crystal  method  remark  electronic dielectric constant  static dielectric constant
amorphous 57.1PbO·24.2Bi$_{2}$O$_{3}$·18.6WO$_{3}$  r2SCAN+rVV10  a learned potential made the glass  5.00  24.2
a-Si$_{0.77}$Y$_{0.23}$O$_{1.442}$N$_{0.295}$  r2SCAN+rVV10  a learned potential made the glass  2.91  8.15
amorphous 64HfO$_{2}$·30SiO$_{2}$·6TiO$_{2}$  r2SCAN+rVV10  a learned potential made the glass  3.67  12.9
amorphous 52.7B$_{2}$O$_{3}$·35.1SiO$_{2}$·12.2CaO  r2SCAN+rVV10  a learned potential made the glass  2.30  4.63
a-Ag$_{24}$Si$_{10}$Sb$_{13}$Se$_{53}$  r2SCAN+rVV10  a learned potential made the glass  9.72  20.5
amorphous 95In$_{2}$O$_{3}$·5Al$_{2}$O$_{3}$  r2SCAN+rVV10  a learned potential made the glass  4.45  15.9
a-Si$_{0.58}$B$_{0.42}$O$_{0.971}$N$_{0.546}$  r2SCAN+rVV10  a learned potential made the glass  2.65  4.66
amorphous Ge85Si10La5 oxide  r2SCAN+rVV10  a learned potential made the glass  2.78  6.48